formula  space group  theory  result
MgMn<sub>2</sub>PbO<sub>6</sub>  R3  GGA-PBEsol  unit-cell volume (hexagonal axes, 30 atoms) 314.1 Å³; volume per atom 10.47 Å³
TaNiCuSi<sub>2</sub>  I-4m2  SG4  volume of the conventional unit cell 128.7 Å³; number of atoms in the cell 10
UAu<sub>4</sub>  I4/m  r²SCAN  volume of the unit cell 202.0 Å³; number of atoms in the cell 10; volume per atom 20.20 Å³
ordered Mg<sub>0.5</sub>Zn<sub>0.5</sub>O  P4/mmm  r²SCAN  conventional cell volume (4 atoms) 38.13 Å³
Mg3Sb2  P-3m1  PET-MAD-S 1.6 (machine-learned potential)  unit cell volume (5 atoms) 130.5 Å³
ZrTe<sub>2</sub>  R-3m  r2SCAN+D3(BJ)  cell volume V (hexagonal axes) 287.6 Å³; number of formula units Z 3
Y<sub>2</sub>Pt<sub>10</sub>Al<sub>3</sub>Ga  Amm2  r²SCAN  unit-cell volume 507.2 Å³; number of formula units Z 2
Rb<sub>3</sub>CeAc<sub>2</sub>Se<sub>6</sub>  C2/m  r2SCAN+rVV10  volume of the unit cell (Z = 2) 837.4 Å³; volume per atom 34.89 Å³
ScGaTe<sub>3</sub>  Cmc2<sub>1</sub>  r2SCAN+D3(BJ)  volume of the conventional unit cell (20 atoms) 621.5 Å³; volume per atom 31.08 Å³
B2 PtZr  -  GGA-PBEsol  cell volume (Z = 1) 36.39 Å³
Na<sub>3</sub>Li(SO<sub>4</sub>)<sub>2</sub>·6H<sub>2</sub>O  R3c  BEEF-vdW  cell volume V (hexagonal axes) 1968 Å³; number of atoms in the cell 192; volume per atom 10.25 Å³
CuSi<sub>2</sub>P<sub>2</sub>  I4<sub>1</sub>/amd  r²SCAN  unit cell volume 362.6 Å³; number of atoms in the cell 20